Simulation summary

At the MACE-MPA-0 (machine-learned potential) level, MoWHg2N4 [P-6m2, #187] (remark: doubtful: it relaxed to a cell whose proportions differ from the given one's by over 8%) shows a unit-cell volume (8 atoms) of 120.9 Å³. According to DFT-r2SCAN, Ru5Ti3B2 [P4/mbm, #127] has a unit-cell volume (Z = 2) of 253.2 Å³. At the PBE+D3 level, RbCaF3 [Pm-3m, #221] shows a unit-cell volume (Z = 1) of 91.34 Å³ and a volume per atom of 18.27 Å³. At the DFT-r2SCAN level, Pt6SiGe [I-42m, #121] shows a unit-cell volume (16 atoms) of 240.3 Å³ and a volume per atom of 15.02 Å³.